First-principles data

Q: What does r²SCAN give for CaSmCuO3Cl in #129?
A: The ΔE to next VB (same spin) is 0.00 eV.

Task: estimate the r²SCAN result for Zn2Pt3O8 in #12.
Answer: energy offset between the first and second valence bands 0.27 eV

Task: estimate the BLYP result for TlTe in #140 (at the lattice parameters of TlSe) (remark: without LO-TO splitting).
Answer: ω_max(Γ) 145 1/cm

Q: What does r²SCAN give for VMoCo6 in #123?
A: The R at λ = 450 nm is 67 %, the R at λ = 550 nm is 69 %, the R at λ = 633 nm is 69 % and the R at λ = 650 nm is 69 %.

Q: What does r2SCAN with HSE06's shift give for a-As35Si14Te51 (remark: a learned potential made the glass)?
A: The n at 1550 nm is 3.543.

Task: estimate the r²SCAN result for BaAuAl in #129.
Answer: density of states at the Fermi level with spin-orbit coupling 0.56 per eV per atom

Task: estimate the r2SCAN+D3 result for the (001) Rb3Mg2ZnAs3 surface in #59.
Answer: surface semilocal ionization energy 1.53 eV and depth of the conduction band minimum below the vacuum level in semilocal DFT 0.16 eV

Task: estimate the r²SCAN result for the (10-10) SrPdP surface in #194 (top layer P (out of PdP), then Pd (out of PdP) and 2 Sr).
Answer: surface energy per unit area 1.24 J m-2

Task: estimate the HSE06 result for antisite Te on the Hg sublattice (TeHg) in HgCdTe2 in #115 (remark: further charges may be stable).
Answer: (+2/+1) charge transition level above the VBM 0.17 eV, (+2/+1) charge transition level below the CBM 0.55 eV, (+1/0) charge transition level above the VBM 0.30 eV and (+1/0) charge transition level below the CBM 0.42 eV

Q: What does r²SCAN give for Ba2HoSbO6 in #225 (remark: 4f levels left out)?
A: The E_above_hull is 0.0 meV atom⁻¹, the theoretical density is 7.33 g/cm³ and the ΔHf (incl. SOC) is -2.967 eV per atom.

Q: What does r²SCAN give for ScMgGe2 in #123?
A: The real part of the dielectric function at 633 nm is -11 and the dielectric loss factor ε″ at 633 nm wavelength is 17.

Q: What does PBEsol give for In4AlGaP4Sb2 in #1?
A: The softest optical mode frequency at q = 0 (negative if unstable) is 44.07 1/cm.

Q: What does r2SCAN+rVV10 give for Cs3Pu3SbS8 in R-3m?
A: The ħω_p is 0.28 eV, the √⟨v_F²⟩ is 0.35 ×10⁵ m/s, the figure of merit ρ0λ is 302 ×10⁻¹⁶ Ω m², the min. plasma freq. is 0.06 eV, the maximum plasma frequency is 0.34 eV and the ρλ along the most favorable axis is 215 ×10⁻¹⁶ Ω m².

Q: What does r2SCAN+rVV10 give for Zn2TeSe in P-4m2 (remark: without LO-TO splitting)?
A: The ω_max(Γ) is 196 1/cm.

Task: estimate the MACE-MPA-0 (machine-learned potential) result for Fe5Pt2PdNi2 in #123 (biaxially strained by +1.2% in the (100) plane).
Answer: cell volume per atom 13.3 Å³/atom

Q: What does r²SCAN give for L10 FePd?
A: The formation energy per atom is -0.12 eV per atom.

Task: estimate the r²SCAN result for BaCa3(CO3)4 in #155.
Answer: average partial charge on barium by Bader partitioning 1.68 e, average partial charge on calcium by Bader partitioning 1.67 e, average partial charge on carbon by Bader partitioning 2.37 e and average partial charge on oxygen by Bader partitioning -1.35 e

Q: What does r²SCAN give for Ba2YSn2F11 in #145?
A: The E_above_hull is 74 meV atom⁻¹, the cohesive energy is 5.08 eV per atom, the theoretical density is 4.93 g/cm³ and the ΔHf (incl. SOC) is -3.548 eV per atom.

Q: What does r2SCAN+U give for scheelite-type UGeO4?
A: The rms atomic displacement of uranium per Cartesian direction at 0 K is 0.026 Å, the rms atomic displacement of germanium per Cartesian direction at 0 K is 0.034 Å and the rms atomic displacement of oxygen per Cartesian direction at 0 K is 0.056 Å.

Q: What does r²SCAN give for La2Pt3AuGa4 in P-4m2?
A: The L* is 79, the color coordinate a* is 4, the CIELAB yellow-blue coordinate b* is 5 and the CIELAB chroma is 6.

Q: What does r²SCAN give for Y2TiPt2In3 in #38?
A: The single-crystal elastic constant C44 is 37.6 GPa, the single-crystal elastic constant C55 is 49.2 GPa and the single-crystal elastic constant C66 is 55.3 GPa.

Task: estimate the r2SCAN+U result for CoMnTeO6 in #102 (600 K).
Answer: frequency below which phonons contribute 50% of κL 92 1/cm and frequency below which phonons contribute 90% of κL 192 1/cm

Task: estimate the GAM result for InGa2AlSb4 in #160.
Answer: formation energy per atom 0.00 eV per atom

Task: estimate the r2SCAN+U+rVV10 result for Cs2CoI4 in #62.
Answer: ΔE to next VB (same spin) 0.00 eV